DFT results

[LDA] monoclinic Ti4CO5(100) (space group C2/m), slab thickness = 6.1 Å (remark: doubtful): work function = 3.6 eV